* Sr6AlFeO2 [Fm-3m], -1.5% uniaxial strain along [111]: PBEsol+SOC net magnetization 0.19 μB per atom
* inverse spinel copper(II) gallate [P4₁22, no. 91]: r2SCAN meta-GGA net magnetization 0.00 μB per atom
* CdCr2VO6 [R3]: r2SCAN meta-GGA net magnetization 0.70 μB per atom
* Nb₃S₄Se₄Ti [P3m1, no. 156], at 4.5 GPa: HISS (remark: doubtful: the cells may be in different spin or electronic states, so their differences needn't come from the stated change) net magnetization 0.08 μB per atom
* AlO₄SbSr [P4/nmm, no. 129]: r2SCAN meta-GGA net magnetization 0.00 μB per atom
* Ni2Ir4GaAl [P4/mmm]: DFT-LDA net magnetization 0.00 μB per atom
* O₄Rh₂Tl [P2₁/m, no. 11]: r2SCAN meta-GGA net magnetization 0.00 μB per atom
* MnNiSn [P6₃/mmc, no. 194]: rMS-RPBEl net magnetization 1.26 μB per atom
* strontium iron arsenide (SrFe₂As₂) [I4/mmm, no. 139]: r2SCAN+rVV10 (remark: in its own antiferromagnetic order) net magnetization 0.00 μB per atom
* Ga₂Sb₂Y₅ [Cmce, no. 64]: r2SCAN+rVV10 net magnetization 0.11 μB per atom
* Cr₇Se₈ [C2/m, no. 12]: r2SCAN meta-GGA net magnetization 1.73 μB per atom
* Al₄AsNi₁₅ [P4/mmm, no. 123]: r2SCAN meta-GGA net magnetization 0.00 μB per atom
* InO₆SnTa [P321, no. 150]: r2SCAN meta-GGA net magnetization 0.00 μB per atom
* Ca₉O₁₂Sc₂ [Cmcm, no. 63]: HSE06 hybrid DFT net magnetization 0.00 μB per atom
* Au₄CeSi₂ [Cmmm, no. 65]: r2SCAN meta-GGA net magnetization 0.15 μB per atom
* AgAsFeO₄ [I4̄, no. 82]: r2SCAN meta-GGA net magnetization 0.57 μB per atom